First-principles data

- Ag3Hg2In3Te8 (P-4), interstitial Br: the study of a defect (r²SCAN+rVV10, against HSE06's band edges) defect's formation energy in mid-gap, under the growth that favours it 1.61 eV, interstitial's formation energy in mid-gap, from its element 0.53 eV
- scandium pyrosilicate (Sc₂Si₂O₇) (P4₁2₁2, tetragonal), F substitutional on O: the study of a defect (r²SCAN, against HSE06's band edges, with one trapped carrier's self-interaction removed) defect's formation energy in mid-gap, under the growth that favours it -0.19 eV
- Ag₂BaSiTe₄ (I222, orthorhombic), H interstitial defect: the study of a defect (r²SCAN+rVV10, against HSE06's band edges) defect's formation energy in mid-gap, under the growth that favours it 1.15 eV
- Cd4Se3S (Pmn21), interstitial O: the study of a defect (r²SCAN, against HSE06's band edges) defect's formation energy in mid-gap, under the growth that favours it 1.96 eV, interstitial's formation energy in mid-gap, from its element 0.06 eV
- Be₃Te₄Zn (Pmn2₁, orthorhombic), H interstitial defect: the study of a defect (r²SCAN, against HSE06's band edges) defect's formation energy in mid-gap, under the growth that favours it 1.59 eV
- BeTe₂Zn (R3m, rhombohedral), H interstitial defect: the study of a defect (r²SCAN+rVV10, against HSE06's band edges) defect's formation energy in mid-gap, under the growth that favours it 1.28 eV
- Mg4Nb2O9 (P-3c1), interstitial Mg: the study of a defect (r²SCAN, against HSE06's band edges) defect's formation energy in mid-gap, under the growth that favours it -0.73 eV, interstitial's formation energy in mid-gap, from its element -2.71 eV